Computed values

MgHfZn17 (R3m); r²SCAN; absorption of a small sphere in water (400 to 700 nm): 7.9 μm²/μm³; absorption of a small sphere in water (700 to 1350 nm): 3.2 μm²/μm³
Ti-Ni-Pd compound Ti3Ni2Pd (P4/mmm); r²SCAN; absorption of a small sphere in water (400 to 700 nm): 14 μm²/μm³; absorption of a small sphere in water (700 to 1350 nm): 6.6 μm²/μm³
Sr-Cu-Ag compound Sr3Cu4Ag2 (C2/m); r²SCAN; absorption of a small sphere in water (400 to 700 nm): 27 μm²/μm³; absorption of a small sphere in water (700 to 1350 nm): 9.3 μm²/μm³
Sc-Zr-Fe-Co compound ScZrFeCo (F-43m); r²SCAN; absorption of a small sphere in water (400 to 700 nm): 12 μm²/μm³; absorption of a small sphere in water (700 to 1350 nm): 3.9 μm²/μm³
Sr-Ni-Pd-In compound SrNiPdIn5 (Imm2); r²SCAN; absorption of a small sphere in water (400 to 700 nm): 17 μm²/μm³; absorption of a small sphere in water (700 to 1350 nm): 4.0 μm²/μm³
Nb-Ni-Au compound Nb2Ni2Au (P4/mbm); r²SCAN; absorption of a small sphere in water (400 to 700 nm): 9.6 μm²/μm³; absorption of a small sphere in water (700 to 1350 nm): 4.2 μm²/μm³
Ni-Au-Zn compound NiAuZn (Cm); r²SCAN; absorption of a small sphere in water (400 to 700 nm): 15 μm²/μm³; absorption of a small sphere in water (700 to 1350 nm): 4.9 μm²/μm³
Y2NiPt (Pmn21); r²SCAN; absorption of a small sphere in water (400 to 700 nm): 19 μm²/μm³; absorption of a small sphere in water (700 to 1350 nm): 5.3 μm²/μm³
La-Y-Ag compound LaY4Ag5 (P4/mmm); r²SCAN; absorption of a small sphere in water (400 to 700 nm): 31 μm²/μm³; absorption of a small sphere in water (700 to 1350 nm): 7.5 μm²/μm³
NbNi4Zn3 (R-3m); r²SCAN; absorption of a small sphere in water (400 to 700 nm): 12 μm²/μm³; absorption of a small sphere in water (700 to 1350 nm): 5.0 μm²/μm³
La2NiCu (Amm2); r²SCAN; absorption of a small sphere in water (400 to 700 nm): 19 μm²/μm³; absorption of a small sphere in water (700 to 1350 nm): 5.5 μm²/μm³
GdTc2P2 (gadolinium technetium phosphide) (I4/mmm); r²SCAN; absorption of a small sphere in water (400 to 700 nm): 15 μm²/μm³; absorption of a small sphere in water (700 to 1350 nm): 8.1 μm²/μm³
Mg-Ir-Pt-Ga compound MgIrPtGa (F-43m); r²SCAN; absorption of a small sphere in water (400 to 700 nm): 19 μm²/μm³; absorption of a small sphere in water (700 to 1350 nm): 5.9 μm²/μm³
Sr-Mg-Zn compound SrMg9Zn3 (C2/m); r²SCAN; absorption of a small sphere in water (400 to 700 nm): 9.6 μm²/μm³; absorption of a small sphere in water (700 to 1350 nm): 2.3 μm²/μm³
Ba2Pd6BP (R-3m); r²SCAN; absorption of a small sphere in water (400 to 700 nm): 21 μm²/μm³; absorption of a small sphere in water (700 to 1350 nm): 8.0 μm²/μm³
Cu5Sb (copper antimonide) (Cmmm); r²SCAN; absorption of a small sphere in water (400 to 700 nm): 20 μm²/μm³; absorption of a small sphere in water (700 to 1350 nm): 3.7 μm²/μm³
Sc-Au-Ga-Al compound ScAuGaAl (Pmmm); r²SCAN; absorption of a small sphere in water (400 to 700 nm): 15 μm²/μm³; absorption of a small sphere in water (700 to 1350 nm): 5.4 μm²/μm³
Ca-Pt-Ga-Sn compound Ca2Pt4GaSn3 (P-4m2); r²SCAN; absorption of a small sphere in water (400 to 700 nm): 30 μm²/μm³; absorption of a small sphere in water (700 to 1350 nm): 5.0 μm²/μm³
La2ReOs2B5 (lanthanum rhenium osmium boride) (C2); r²SCAN; absorption of a small sphere in water (400 to 700 nm): 11 μm²/μm³; absorption of a small sphere in water (700 to 1350 nm): 3.9 μm²/μm³
CaBe2Ge2-type SmNi2As2; r²SCAN; absorption of a small sphere in water (400 to 700 nm): 16 μm²/μm³; absorption of a small sphere in water (700 to 1350 nm): 7.0 μm²/μm³
Bi2InO6 (bismuth indium oxide) (P321); r²SCAN; absorption of a small sphere in water (400 to 700 nm): 12 μm²/μm³; absorption of a small sphere in water (700 to 1350 nm): 7.6 μm²/μm³
Mg-Rh-Bi compound Mg5Rh6Bi (Cmmm); r²SCAN; absorption of a small sphere in water (400 to 700 nm): 20 μm²/μm³; absorption of a small sphere in water (700 to 1350 nm): 6.4 μm²/μm³
La-Ni-Ga-Sn compound LaNi2GaSn (P4/nmm); r²SCAN; absorption of a small sphere in water (400 to 700 nm): 22 μm²/μm³; absorption of a small sphere in water (700 to 1350 nm): 7.2 μm²/μm³
FeCo4 (I4/m); r²SCAN; absorption of a small sphere in water (400 to 700 nm): 15 μm²/μm³; absorption of a small sphere in water (700 to 1350 nm): 5.0 μm²/μm³
La-Mg-Au-Sn compound La2MgAu3Sn4 (P-4m2); r²SCAN; absorption of a small sphere in water (400 to 700 nm): 14 μm²/μm³; absorption of a small sphere in water (700 to 1350 nm): 5.5 μm²/μm³
SrIr2InSn (P4/nmm); r²SCAN; absorption of a small sphere in water (400 to 700 nm): 21 μm²/μm³; absorption of a small sphere in water (700 to 1350 nm): 5.3 μm²/μm³
Y-Sc-In compound Y2ScIn2 (P4/mbm); r²SCAN; absorption of a small sphere in water (400 to 700 nm): 26 μm²/μm³; absorption of a small sphere in water (700 to 1350 nm): 6.1 μm²/μm³
Ca-Au-In compound CaAu3In2 (P6/mmm); r²SCAN; absorption of a small sphere in water (400 to 700 nm): 22 μm²/μm³; absorption of a small sphere in water (700 to 1350 nm): 4.5 μm²/μm³
La3Fe2Si2N3 (I4/mmm); r²SCAN; absorption of a small sphere in water (400 to 700 nm): 14 μm²/μm³; absorption of a small sphere in water (700 to 1350 nm): 6.9 μm²/μm³
Sr-Zn-In compound Sr3Zn2In3 (Cmcm); r²SCAN; absorption of a small sphere in water (400 to 700 nm): 20 μm²/μm³; absorption of a small sphere in water (700 to 1350 nm): 5.7 μm²/μm³
Sc-Rh-Zn-In compound Sc2Rh4ZnIn (R-3m); r²SCAN; absorption of a small sphere in water (400 to 700 nm): 18 μm²/μm³; absorption of a small sphere in water (700 to 1350 nm): 4.7 μm²/μm³
Ba-Pd-Pt compound Ba3Pd7Pt2 (R-3m); r²SCAN; absorption of a small sphere in water (400 to 700 nm): 14 μm²/μm³; absorption of a small sphere in water (700 to 1350 nm): 4.8 μm²/μm³